First-principles data

## PtTe2 (space group P-3m1, trigonal), at 600 K
r²SCAN+rVV10 results
cubic forces at classical thermal displacements percent of harmonic: 25
four phonon percent of heat carrying phonons scattering: 12
tunnelling percent of conductivity: 1

## LaAs2 (space group P21/c, monoclinic), O dopant on an As site, site 4e at 0.46 0.15 0.67, in the growth that favours it most
r²SCAN+rVV10 with HSE06 band edges results
formation energy with Fermi level at valence band top (charge +1): 2.55 eV
formation energy with Fermi level at valence band top (charge 0): 1.82 eV
formation energy with Fermi level at valence band top (charge -1): 1.83 eV

## GaAsO3 (space group Cm)
r²SCAN results
remark: signs depend on the cell's orientation
Pockels coefficient (r42): 0.66 pm/V
Pockels coefficient (r31): -0.66 pm/V
Pockels coefficient (r51): 0.15 pm/V
Pockels coefficient (r13): 0.08 pm/V

## PuMgAcO6 (space group P312, trigonal)
r²SCAN+U results
energy of formation: -2.93 eV/atom

## Ba2V2O7 (space group P-1), (100) surface
r²SCAN results
surface energy: 0.46 J/m2

## PbSnSSe (space group Pmm2)
GGA-PBEsol results
remark: without LO-TO splitting
top optical phonon: 138 cm-1

## InAg2BSe4 (space group I-4, tetragonal), (101)-oriented surface, outermost layer Ag, subsurface Se, from the bulk band edges
r²SCAN results
surface electron affinity: 4.49 eV

## Ni9S8 (space group Fm-3m, cubic)
r²SCAN results
net moment: 0.28 μB/atom

## MoNb5Ta2 (space group I4/mmm, tetragonal)
r²SCAN results
nearest neighbours (Nb–Mo): 2.82 Å
nearest neighbours (Nb–Nb): 2.82 Å
nearest neighbours (Ta–Nb): 2.86 Å

## VAlSbO6 (space group P42nm, tetragonal)
r²SCAN+U results
quadrupole coupling size (V): 11.3 MHz
highest NQR line (V): 2.42 MHz
field gradient Vzz (Sb): 4.39 ×10²¹ V/m²
field gradient's asymmetry (Sb): 0.39
quadrupole coupling size (Sb): 57.7 MHz
highest NQR line (Sb): 16.8 MHz

## ZnCaH4 (space group Cmcm, orthorhombic)
r²SCAN+SOC results
r2SCAN gap with the coupling: 3.40 eV

## Pd3Ni5 (space group R-3m, rhombohedral)
r²SCAN results
volume: 12.4 Å³/atom

## In2Ca2Sr2N (space group I41/amd, tetragonal), (103)-oriented surface
r²SCAN results
surface energy: 0.75 J/m2

## YAG (Al5Y3O12) (space group Ia-3d, cubic), Cr dopant on an Y site
r²SCAN with HSE06 band edges results
remark: further charges may be stable
emission width at 300 K (hole capture at charge -1): 0.73 eV

## wurtzite InN (space group P63mc), self-trapped hole
r²SCAN results
remark: no self-trapped carrier was found
trapping energy: 0.00 eV

## Pb3SnCl8 (space group C2)
r²SCAN+rVV10 results
electrons per atom (filled shells, Pb 6s): 2.0
band centre from the valence band top (filled shells, Pb 6s): -6.47 eV
electrons per atom (filled shells, Pb 6p): 1.2
electrons per atom (filled shells, Sn 5s): 1.9
band centre from the valence band top (filled shells, Sn 5s): -4.33 eV
electrons per atom (filled shells, Sn 5p): 1.4

## ZnPuPO (space group R-3m, rhombohedral)
HSE results
calculated least direct gap: 1.58 eV

## LiC2O2 (space group C2/m, monoclinic), H in an interstitial position, in the growth that favours it most
r²SCAN with HSE06 band edges results
formation energy with Fermi level at valence band top (charge +1): -0.02 eV
formation energy with Fermi level at valence band top (charge 0): 2.35 eV
formation energy with Fermi level at valence band top (charge -1): 4.07 eV

## MoTaC (space group P3m1, trigonal)
r²SCAN results
mean Bader basin volume (Ta): 14.0 Å³
mean Bader basin volume (Mo): 15.3 Å³
mean Bader basin volume (C): 10.1 Å³

## In3PS3 (space group Pmn21)
r²SCAN+rVV10 results
energy above hull: 59 meV/atom
cohesive energy: 3.55 eV/atom
density: 4.27 g/cm³
experiment: In3PS3 (cubic): density = 4.99 g/cm³

## TaMn3Na3Se8 (space group R-3m, rhombohedral)
r²SCAN results
volume: 23.0 Å³/atom

## orthorhombic MoF6
r²SCAN+rVV10 shifted to the HSE06 gap results
refractive index at long wavelengths: 1.72
electronic permittivity: 2.97
refractive index at 589 nm: 1.76
birefringence at long wavelengths: 0.003
birefringence at 589 nm: 0.003
Abbe number: 30

## BiP3O9 (space group P21/c), electrons
r²SCAN+SOC results
Seebeck coefficient at 300 K (doping 1e+18 per cm³): -681 μV/K
Seebeck coefficient at 300 K (doping 1e+19 per cm³): -483 μV/K
Seebeck coefficient at 300 K (doping 1e+20 per cm³): -286 μV/K
Seebeck coefficient at 300 K (doping 1e+21 per cm³): -104 μV/K

## Pd in place of W at the interface of WSi2(110) on Si(111), 0.49×10¹⁴ per cm²
r²SCAN results
remark: another sort of site lies lower; an idealized interface; this method failed its lab check
shift of the electron barrier (doped less clean): -0.03 eV

## spinel Ni2GeO4
r²SCAN results
volume: 9.9 Å³/atom

## SnGa2Se4 (space group Cccm, orthorhombic), electrons
HSE06+SOC results
Seebeck coefficient at 300 K (doping 1e+18 per cm³): -513 μV/K
Seebeck coefficient at 300 K (doping 1e+19 per cm³): -319 μV/K
Seebeck coefficient at 300 K (doping 1e+20 per cm³): -149 μV/K
Seebeck coefficient at 300 K (doping 1e+21 per cm³): -57 μV/K

## Fe3B7O14 (space group Cc, monoclinic)
r²SCAN+U and HSE06 results
strongest infrared line: 884 cm-1
strongest infrared line's intensity: 2320 km/mol
total infrared intensity: 21717 km/mol
highest polar longitudinal frequency: 1433 cm-1

## Nb4Hf (space group R-3m, rhombohedral)
r²SCAN results
density: 9.748 g/cm³
mean distance to the nearest neighbour: 2.805 Å
lattice constant a: 4.771 Å
lattice constant c: 14.26 Å
mean distance from the Hf site to its 8 nearest neighbours: 2.939 Å

## HgMgTe2 (space group P-4m2, tetragonal)
r²SCAN and r²SCAN+rVV10 results
refractive indices for light polarised (across c): 2.844
refractive indices for light polarised (along c): 2.751

## NiGe (space group P4/nmm, tetragonal)
r²SCAN results
states at the Fermi level: 0.29 per eV per atom

## Rh (space group Fm-3m, cubic), neutral vacancy, Rh-rich
r²SCAN+rVV10 results
defect formation energy: 1.96 eV
experiment: Rh (Fm-3m): vacancy formation energy = 1.71 eV

## Pd4FeTi (space group Cmmm, orthorhombic)
r²SCAN results
reflectance (450 nm): 64 %
reflectance (550 nm): 59 %
reflectance (633 nm): 61 %
reflectance (650 nm): 61 %